DFT results

crystal, space group, method, result
tetragonal Au2AgGeTe4, "I-42m, #121", r2SCAN+rVV10, imaginary part of the interband dielectric function at 3 eV 9.0; imaginary part of the interband dielectric function at 5 eV 7.5
cubic Ni6Ca5Ge6, "Im-3m, #229", DFT-r2SCAN, imaginary part of the interband dielectric function at 3 eV 8.3; imaginary part of the interband dielectric function at 5 eV 7.1
cubic NiMoTiHf, "F-43m, #216", DFT-r2SCAN, imaginary part of the interband dielectric function at 0.5 eV 90; imaginary part of the interband dielectric function at 0.75 eV 72; imaginary part of the interband dielectric function at 1 eV 72; imaginary part of the interband dielectric function at 1.25 eV 48; imaginary part of the interband dielectric function at 1.5 eV 36; imaginary part of the interband dielectric function at 2 eV 23
tetragonal PtPd2Mg2Sc5, "P4/mbm, #127", DFT-r2SCAN, imaginary part of the interband dielectric function at 3 eV 7.3; imaginary part of the interband dielectric function at 5 eV 10